Calculations on Ta6MoIr (I4/mmm) with r2SCAN meta-GGA yield an electronic DOS at the Fermi energy of 0.48 per eV per atom.
Calculations on Sc2S2Se (Immm) with GLLB-SC yield a mh* (harmonic average over directions) of 0.401 m_0.
With HSE06 hybrid DFT, we obtain for Y4FeZn3 (P4/mmm) (remark: doubtful: the cell isn't fully relaxed) a ΔEf of -0.28 eV atom⁻¹.
With r2SCAN meta-GGA, we obtain for Fr2AgGaF6 (Fm-3m) an electron effective mass m* of 0.43 m_0.
Calculations on LaCoNi2 (R3m) with r2SCAN meta-GGA yield a lanthanum electric field gradient (Vzz) of -11.8 ×10²¹ V/m², a ηQ(La) of 0.00, an unsigned quadrupole coupling constant (QCC) of La of 59.0 MHz, a highest-frequency La NQR line of 12.6 MHz, a cobalt electric field gradient (Vzz) of 8.32 ×10²¹ V/m² and a ηQ(Co) of 0.00.
With r2SCAN meta-GGA, we obtain for ScTi2In4 (I4/mmm) an average QTAIM charge of Sc of 1.45 e, an average QTAIM charge of Ti of 0.98 e and an average QTAIM charge of In of -0.85 e.
Calculations on CaScInGa (P4mm) with r2SCAN meta-GGA yield a modulus of rigidity of 29.6 GPa, a Young's modulus of elasticity of 75.2 GPa, a transverse contraction ratio of 0.27, a volumetric mass density of 4.84 g/cm^3, a K of 54.7 GPa and a universal anisotropy of 2.8.
With r2SCAN meta-GGA, we obtain for Ag5Zn (R32) a ħω_p of 7.97 eV, a root mean square (RMS) electron velocity on the Fermi surface of 12.5 ×10⁵ m/s, a ρ0 × λ of 10.1 ×10⁻¹⁶ Ω m², a minimum unscreened plasma frequency of 7.88 eV, an ωp,max of 8.14 eV and a product of resistivity and electron mean free path along the most favourable axis of 9.96 ×10⁻¹⁶ Ω m².
With r2SCAN+rVV10 with HSE06 band edges, we obtain for Zn vacancy in CdZnSe2 (P3m1) a free-to-bound emission linewidth at 300 K (electron capture in charge state -1) of 0.34 eV.
Calculations on Hf2ZrS4Se2 (Cm) with vdW-DF3-opt1 yield a mean atomic volume of 22.8 A^3/atom.
With DFT (PBEsol), we obtain for ScTiW4 (F-43m) a density of states within about 0.2 eV of the Fermi energy of 0.700 states/eV per atom, a GH of 82.83 GPa, an E_Hill of 220.0 GPa, a stiffness matrix element C11 of 299.6 GPa, a stiffness matrix element C12 of 170.1 GPa and a stiffness matrix element C44 of 97.63 GPa.
Calculations on neutral V_Zr in ZrTa3C4 (R-3m) (32-atom supercell) with DFT-LDA yield a density of states within about 0.4 eV of the Fermi energy of 0.293 states/eV per atom.
With r2SCAN+D3(BJ), we obtain for Cl (P21/c) a calculated minimum direct band gap of 2.567 eV.
Calculations on AuZrF6 (P-1) with r2SCAN+rVV10 shifted to the HSE06 gap yield a refractive index at 589 nm for light polarized at 51° to a of 1.58, a RI at 589 nm (vibration direction 37° from b) of 1.70 and a principal refractive index at 589 nm (axis inclined 26° to c) of 1.73.
With r2SCAN meta-GGA, we obtain for Nb2Ru3Sn2 (R3m) a ΔEf of -0.38 eV atom⁻¹.
With r2SCAN meta-GGA, we obtain for Sc2InAlN4 (Pm) an average distance between Sc and its 4 nearest neighbours of 2.089 Å.
With r2SCAN meta-GGA, we obtain for marcasite-type ruthenium diphosphide (Pnnm) a √⟨u_a²⟩ of Ru at 298 K of 0.048 Å, a u_rms(Ru) along b at 298 K of 0.047 Å, a Ru c-axis RMS displacement at 298 K of 0.045 Å, a √⟨u_a²⟩ of P at 298 K of 0.054 Å, a u_rms(P) along b at 298 K of 0.056 Å and a P c-axis RMS displacement at 298 K of 0.062 Å.
With r2SCAN + spin-orbit coupling, we obtain for holes in CaYAgSe3 (P21/m) (remark: The undoped crystal's own electrons and holes change the coefficient by 10 μV/K or more up to 10¹⁸ per cm³ at 900 K, and the second set's often at heavier doping and lower temperature too. Those values hang on the gap, and on giving electrons and holes the same relaxation time. r2SCAN usually makes a gap too narrow. HSE06 gives these bands a gap of 1.52 eV) a thermoelectric power at 600 K and a carrier density of 1e+18 cm⁻³ of 611 uV/K, a thermoelectric power at 600 K and a carrier density of 1e+19 cm⁻³ of 413 uV/K, a thermoelectric power at 600 K and a carrier density of 1e+20 cm⁻³ of 218 uV/K and a thermoelectric power at 600 K and a carrier density of 1e+21 cm⁻³ of 47 uV/K.
Calculations on electrons in Sr5Ta4O15 (P-3m1) with HSE06 + spin-orbit coupling yield a thermoelectric power at 900 K and a carrier density of 1e+18 cm⁻³ of -709 uV/K, a thermoelectric power at 900 K and a carrier density of 1e+19 cm⁻³ of -511 uV/K, a thermoelectric power at 900 K and a carrier density of 1e+20 cm⁻³ of -318 uV/K and a thermoelectric power at 900 K and a carrier density of 1e+21 cm⁻³ of -154 uV/K.
Calculations on Sc3BeB3S (P3m1) with r2SCAN meta-GGA yield a modulus of rigidity of 114 GPa and a Young's modulus of elasticity of 271 GPa.
With DFT (PBEsol), we obtain for ZrCo5 (F-43m) (remark: without LO-TO splitting) a highest optical phonon frequency at Γ of 377 1/cm.
Calculations on Cs2CdSnTe4 (Fddd) (temperature: 300) with Boltzmann equation in r2SCAN+rVV10 yield a direction-averaged lattice thermal conductivity κL at 300 K from dispersion-corrected r2SCAN of 0.34 W/(m K), a lattice thermal conductivity along the least conductive direction at 300 K (BTE, r2SCAN) of 0.26 W/(m K), a κL,max/κL,min at 300 K (r2SCAN, BTE) of 1.95, an average relative linewidth ⟨Γ/ω⟩ at 300 K from the r2SCAN phonon Boltzmann equation of 4.33 % and a relative coherence contribution to the lattice thermal conductivity at 300 K (BTE, r2SCAN) of 25.12 %.
With HSE12s, we obtain for a thin (11-20)-oriented layer of HgAsP (ca. 9 Å thick, in the ordered crystal's own setting) (remark: doubtful: this k-mesh is coarse for a metal) an ionisation energy of 4.77 eV.
With HSE06 hybrid DFT, we obtain for O vacancy in amorphous TeO2 (mean over sites) (remark: this method failed its lab check; a learned potential made the glass) a transition level (2+/2-) above Ev of 2.29 eV and a transition level (2+/2-) below Ec of 1.64 eV.